Simulation summary

- Ti₂PdCu in I4/mmm: DFT (r2SCAN) energy above hull 80 meV/atom, cohesive energy 4.64 eV/atom, states at Fermi level 0.74 per eV per atom, unenhanced Sommerfeld coefficient 7.00 mJ/(mol K²), density 7.46 g/cm³
- Sr₂Pt₄AuSn₃ in P4̄m2: DFT (r2SCAN) energy above hull 46 meV/atom, cohesive energy 4.72 eV/atom, states at Fermi level 0.45 per eV per atom, unenhanced Sommerfeld coefficient 10.5 mJ/(mol K²), density 11 g/cm³, formation energy with spin-orbit coupling -0.735 eV/atom